Calculated properties

| crystal | space group | system | theory | remark | energy difference ΔE with respect to the Cm ordered configuration [meV/atom] |
|---|---|---|---|---|---|
| NbMoWPt2Si6 | P1 | P1 order with 0% unlike pairs | optB88-vdW | doubtful: it includes the strain energy of another functional's geometry | -3.268 |